Task: estimate the r²SCAN result for ordered Hf₀.₅Ti₁.₅N (#74).
Answer: average nearest-neighbor distance around Hf (CN = 3) 2.174 Å